Computed values

| formula | symmetry | method | remark | ΔE_f [eV atom⁻¹] | experimental value |
|---|---|---|---|---|---|
| Hf3ZrSe6Te2 | Cm | vdW-DF-cx | doubtful: it includes the strain energy of another functional's geometry | -1.3 | - |
| SrLaAlS4 | P21/m | DFT-r2SCAN | - | -2.1 | - |
| BaV2O6 | C222 | DFT-r2SCAN | - | -2.8 | formation enthalpy = -2282 kJ/mol (298 K) |
| Co2Sn | Pnma | DFT-r2SCAN | - | 0.2 | - |
| Na5Cd4ReO10 | C2/m | r²SCAN+rVV10 | - | -1.6 | - |
| Ba3GeS4 | P4/mmm | PET-OMat-S (machine-learned potential) | - | -1.5 | - |
| BeCd4STe4 | Imm2 | DFT-PBEsol | - | -0.4 | - |
| CsVO3 | Pbcm | r²SCAN+D3 | - | -2.6 | - |